{"compound": "Be3 Te4 Zn1", "space_group": "P-43m, #215", "method": "r2SCAN meta-GGA", "remark": "without LO-TO splitting", "highest optical phonon frequency at Γ [cm^-1]": 493}